Computed values

We ran r2SCAN on hexagonal Sc6GaSb2 in P-62m, #189 and found that its net magnetic moment is 0.66 μB/atom.

When tetragonal Ca2La2In2N in I41/amd, #141 is calculated with HSE06, the calculated band gap is 0.00 eV.

When trigonal KTlCr2O8 in P-3, #147 is calculated with r2SCAN, the electron density of states mass is 3.6 m_e, the effective density of conduction states at 300 K is 1.7e+20 per cm³, the distance to the next conduction band is 0.72 eV, the hole mass is 4.5 m_e, the hole density of states mass is 9.1 m_e and the effective density of valence states at 300 K is 6.8e+20 per cm³.

When triclinic Ti4GeSi7 in P-1, #2 is calculated with PBEsol, the resistivity rise at 300 K is 0.43 % per K, the resistivity at 77 K is 1.3 μΩ cm, the resistivity of 8nm wire along best of three axes at 300 K is 36 μΩ cm, the current weighted mean free path at 300 K is 13 nm, the Drude lifetime at 300 K is 27 fs and the electronic thermal conductivity by Wiedemann Franz at 300 K is 39 W/(m K).

We ran the study of adsorption in HSE06+D4 (starting from r2SCAN+rVV10's structures) on the (11-20) surface of LiSnBr3 in R3c and found that its adsorption energy of H by HSE06+D4 is 1.41 eV.

When orthorhombic Ba2Pd2Ga in Fdd2, #43 is calculated with r2SCAN, the nearest neighbours (Pd–Ga) is 2.60 Å and the nearest neighbours (Ba–Pd) is 3.24 Å.

We ran HSE06 with spin–orbit coupling on monoclinic BiSb3Te3S3 in Cm, #8 and found that its undoped conductivity over relaxation time (300 K) is 0.0029 ×10¹⁸ per Ω m s, its undoped conductivity over relaxation time (600 K) is 0.11 ×10¹⁸ per Ω m s and its undoped conductivity over relaxation time (900 K) is 0.52 ×10¹⁸ per Ω m s.

We ran HSE06+BSE on tetragonal AlN in P42/mnm, #136 (-2% (110) biaxial strain) and found that its refractive index at 589 nm with excitons is 2.148. When unstrained AlN (P63mc) is measured, the refractive index is 2.15 (infrared).

We ran r2SCAN+rVV10 on orthorhombic PbBeF4 in Pnma, #62 and found that its field gradient Vzz (Pb) is -15.6 ×10²¹ V/m², its field gradient's asymmetry (Pb) is 0.58, its field gradient Vzz (Be) is 0.07 ×10²¹ V/m², its field gradient's asymmetry (Be) is 0.40, its quadrupole coupling size (Be) is 0.089 MHz and its highest NQR line (Be) is 0.046 MHz.

We ran revPBE on pyrite-type MnSe2 in Pa-3, #205 and found that its formation energy is -0.28 eV/atom. Measurements on it find a formation enthalpy of -180.5 kJ/mol (298 K).

We ran HSE06 with spin–orbit coupling on electron carriers in monoclinic ScGa3N4 in Cm, #8 and found that its highest power factor over relaxation time (300 K) is 2.0 ×10¹⁰ W/(m K² s), its highest power factor over relaxation time (600 K) is 5.4 ×10¹⁰ W/(m K² s) and its highest power factor over relaxation time (900 K) is 9.8 ×10¹⁰ W/(m K² s).

We ran r2SCAN with spin–orbit coupling on triclinic C16H12N2O5 in P-1, #2 and found that its valence spin splitting is 0.00 meV, its valence spin splitting coefficient α is 0.00 eV Å, its conduction spin splitting is 0.00 meV and its conduction spin splitting coefficient α is 0.00 eV Å.

When AgAlGeO4 in I-4 is calculated with r2SCAN, the elastic constant (C16) is 2.1 GPa.

We ran r2SCAN+U on monoclinic CsFeScF6 in C2, #5 and found that its field gradient Vzz (Sc) is 0.80 ×10²¹ V/m², its field gradient's asymmetry (Sc) is 0.17, its quadrupole coupling size (Sc) is 4.25 MHz and its highest NQR line (Sc) is 0.907 MHz.

When tetragonal Ca8Pd5Pt in I-4, #82 is calculated with r2SCAN, the states at Fermi level with spin-orbit coupling is 0.32 per eV per atom.

When orthorhombic MgPt5 in Cmmm, #65 is calculated with r2SCAN, the bulk modulus is 226 GPa.

We ran GW (G0W0@r2SCAN) on rhombohedral Sr3GeN3 in R-3, #148 and found that its calculated band gap is 0.94 eV.

When hexagonal Gd3MgCd12 in P-6m2, #187 is calculated with PBEsol, the density is 8.516 g/cm³, the mean distance to the nearest neighbour is 3.042 Å, the lattice constant a is 6.508 Å, the lattice constant c is 9.810 Å and the mean distance from the Mg site to its 12 nearest neighbours is 3.154 Å.

When CdAlSbTe in Pmn21 is calculated with r2SCAN, the volume is 32.0 Å³/atom.

We ran PBEsol on orthorhombic WSi3O8 in Immm, #71 (remark: without LO-TO splitting) and found that its highest zone-center phonon frequency is 904 cm-1.

We ran r2SCAN+rVV10 on monoclinic CuAl(11-2)/orthorhombic InOF(101) (remark: this method failed a lab check: work of separation) and found that its work of separation is 1.95 J/m².

We ran r2SCAN on rhombohedral Ni4AlSi3 in R3, #146 and found that its resistivity times mean free path along worst axis is 23.4 ×10⁻¹⁶ Ω m².

When monoclinic Zr2Co in C2/m, #12 is calculated with r2SCAN, the unscreened plasma energy of free electrons is 3.35 eV, the least unscreened plasma energy over polarisations is 2.55 eV, the lowest plasmon is 16.58 eV, the plasmonic quality −ε1/ε2 at 633 nm is 0.04, the sunlight absorbed by an opaque piece is 39 % and the daylight through a 10 nm film is 18 %.

When triclinic C32H28Co3N6O10 in P-1, #2 is calculated with r2SCAN+rVV10, the electron mass within layers is 4.6 m_e, the electron density of states mass is 3.7 m_e, the effective density of conduction states at 300 K is 1.8e+20 per cm³, the distance to the next conduction band of its spin is 0.22 eV, the distance to the conduction bottom of the other spin is 0.10 eV and the hole density of states mass is 11 m_e.